First-principles data

Compound; Symmetry; System; Theory; Result
RuAgSn4; I4/mcm; tin-119 Mössbauer spectra; r2SCAN meta-GGA; "Sn isomer shift relative to CaSnO3 or SnO2 2.13 mm/s; quadrupolar splitting for Sn -1.04 mm/s; V_zz(Sn) 11.8 ×10²¹ V/m²; η of the EFG at Sn 0.64"
NaO3; P21; -0.5% uniaxial strain along [001]; OFR2; density of states within about 0.2 eV of the Fermi energy 1.150 states/eV per atom
Pb4Zr3O10; I4/mmm; on the lattice of Ba4Zr3O10; DFT (PBEsol); calculated energy gap 2.06 eV
Ag3Bi4O12; Im-3; -; r2SCAN meta-GGA; "number of 4d electrons per silver atom in filled states 9.2; band center ε_4d − E_F of occupied Ag states -4.41 eV; number of 6s electrons per bismuth atom in filled states 1.4; band center ε_6s − E_F of occupied Bi states -8.83 eV; number of 6p electrons per bismuth atom in filled states 1.2; band center ε_6p − E_F of occupied Bi states -4.68 eV"
BaSr3Cu; Pm-3m; -; r2SCAN meta-GGA; "plasma energy ħω_p 2.46 eV; Fermi velocity v_F (rms) 3.61 ×10⁵ m/s; resistivity–mean free path product (ρλ) 33.8 ×10⁻¹⁶ Ω m²"
RbCaSbCl6; P312; -; DFT (PBEsol); formation energy per atom -1.69 eV atom⁻¹
La8CoIrPd2; P2/m; -; r2SCAN meta-GGA; calculated E_gap with SO coupling 0.00 eV
film of β-BiF3 (100) on orthorhombic GeS (100); -; -; r2SCAN+rVV10; "work of separation per unit area 0.46 J/m^2; shortest interatomic distance across the interface 2.77 Å; interfacial dipole 0.26 eV"
ScIn5N6; P3m1; -; DFT (PBEsol); "minimum optical phonon frequency ω_min at the Γ point (imaginary modes negative) 47.56 cm^-1; lattice thermal conductivity (κ_xx + κ_yy + κ_zz)/3 at 300 K 59.29 W/(m·K); κ_lat ⊥ c at 300 K 71.83 W/(m·K); orientation-averaged phonon thermal conductivity at 300 K for isotopically pure material 59.71 W/(m·K)"
Pnma GeSe(100) on P21/c La2Si2O7(001); -; -; r2SCAN+rVV10 with HSE06 band edges; "VBM of GeSe relative to La2Si2O7 3.05 eV; CBM of GeSe relative to La2Si2O7 -2.56 eV"
InGeSb2; R-3m; lattice parameters set to InSnSb2 values; r2SCAN meta-GGA; "density of states within about 0.2 eV of the Fermi energy 0.584 states/eV per atom; avg. Fermi velocity v_F 9.119 10⁵ m/s"
wurtzite-derived Mg2SbN3; Cmc21; interstitial H; r2SCAN with HSE06 band edges; "(+/0) thermodynamic transition level above the valence band edge 2.66 eV; (+/0) thermodynamic transition level below the conduction band edge 0.04 eV"